AuInP2 in C2/m was studied in r²SCAN (remark: metallic, and in good metals electrons carry most of the heat), where its B/G equals 1.76, its longitudinal sound velocity equals 3.91 km/s, its transverse wave speed c$_T$ equals 2.22 km/s, its mean sound velocity v$_m$ equals 2.47 km/s, its T$_D$ equals 268 K and its minimum lattice thermal conductivity κ$_{min}$ equals 0.62 W m-1 K-1.
Within r²SCAN, Ti(PO4)F in C2/c is found to have a hull distance of 0.0 meV atom⁻¹, a cohesion energy of 5.85 eV atom⁻¹ and a mass density of 3.21 g/cm3.
Na$_2$Pd(OH)$_6$ in P-3, #147 was studied in r2SCAN+rVV10, where its O NQCC (absolute value) equals 8.10 MHz, its position of the highest-frequency peak in the oxygen NQR spectrum equals 2.27 MHz, its main component V$_{zz}$ of the EFG tensor at H equals 3.70 ×10²¹ V/m², its quadrupole asymmetry parameter for hydrogen equals 0.08, its H NQCC (absolute value) equals 0.256 MHz and its position of the highest-frequency peak in the hydrogen NQR spectrum equals 0.197 MHz.
BaSr$_4$U$_3$O$_{14}$ in Cmce, #64 was studied in HSE, where its calculated energy gap equals 3.98 eV.
SnN$_2$S$_2$ in C2/m, #12 was studied in r2SCAN+rVV10 shifted to the HSE06 gap, where its calculated absorption onset energy minus bandgap equals 0.53 eV, its threshold energy for direct absorption of 10 per micrometer equals 4.08 eV, its direct-transition absorption coefficient α(589 nm) equals 0.00 per μm and its ideal solar cell efficiency for a 0.5 μm thick absorber with direct absorption only equals 4.2 %.
CuAg$_2$Zn$_9$ in P-1, #2 was studied in r²SCAN, where its number of 3d electrons per copper atom in filled states equals 9.8, its centroid of the occupied Cu 3d PDOS (E$_F$ = 0) equals -3.43 eV, its number of 4d electrons per silver atom in filled states equals 9.9, its centroid of the occupied Ag 4d PDOS (E$_F$ = 0) equals -5.41 eV, its number of 3d electrons per zinc atom in filled states equals 10 and its centroid of the occupied Zn 3d PDOS (E$_F$ = 0) equals -7.86 eV.
Within HSE, Fr$_2$AgCmCl$_6$ in Fm-3m, #225 is found to have a calculated smallest direct band-gap energy E$_g$,dir of 5.40 eV and a calculated fundamental gap including spin–orbit effects of 4.49 eV.
Within r²SCAN, BaCo2S3 in Cmcm is found to have a C$_{11}$ of 64.4 GPa, a C$_{12}$ of 23.7 GPa, a C$_{13}$ of 32.8 GPa, a C$_{22}$ of 38.6 GPa, a C$_{23}$ of 30.4 GPa and a C$_{33}$ of 89.8 GPa.
Within r2SCAN+rVV10, Ca$_2$PbGeCl$_8$ in P2/m, #10 is found to have a hull distance of 56 meV atom⁻¹, a cohesion energy of 3.80 eV atom⁻¹, a mass density of 3.20 g/cm3 and a ΔH$_f$ (incl. SOC) of -1.928 eV atom⁻¹.
PtRu$_2$O$_6$ in P-3m1, #164 was studied in r²SCAN (remark: may be too low, without LO-TO splitting), where its upper limit of the phonon spectrum equals 746 1/cm.
Within r2SCAN+U, Sr$_2$V$_3$O$_8$(OH) in P2$_1$/m, #11 is found to have a main component V$_{zz}$ of the EFG tensor at H of 2.97 ×10²¹ V/m², a quadrupole asymmetry parameter for hydrogen of 0.02, a H NQCC (absolute value) of 0.205 MHz and a position of the highest-frequency peak in the hydrogen NQR spectrum of 0.155 MHz.
An arsenic atom occupying a sulfur lattice site (site 5 of 5) in Hf$_2$Zr$_2$S$_5$Se$_3$ in P3m1, #156 (1 in 15) was studied in HSE06+D3(BJ), where its calculated largest gap near E$_F$ equals 0.688 eV and its calculated energy gap between occupied and unoccupied states equals 0.000 eV.
Ag$_2$InCl$_5$ in Cm, #8 was studied in r2SCAN+rVV10, where its hull distance equals 85 meV atom⁻¹, its cohesion energy equals 2.92 eV atom⁻¹ and its mass density equals 4.10 g/cm3.
Within r²SCAN, V$_2$RhC in R-3m, #166 is found to have an optical absorption per unit volume of a small spherical particle in water between 400 and 700 nm of 11 μm²/μm³ and an optical absorption per unit volume of a small spherical particle in water between 700 and 1350 nm of 3.2 μm²/μm³.
An arsenic atom occupying a sulfur lattice site in C$_2$S$_2$F$_4$ in Pbca, #61 was studied in the study of a defect (r2SCAN+rVV10, along one configuration coordinate) (remark: relaxed again to a volume 10% smaller than its try's), where its full width at half-maximum (FWHM) of the defect-related PL band at 300 K equals 0.49 eV and its Huang–Rhys parameter S of the defect center equals 8.9.
Within r²SCAN, a defect pair of a nitrogen atom occupying an oxygen lattice site and a lanthanum vacancy in A-La$_2$O$_3$ (remark: N_O–v_La(+4) may not be converged) is found to have a metastable ε(3+/4+) − E$_v$ of 1.05 eV.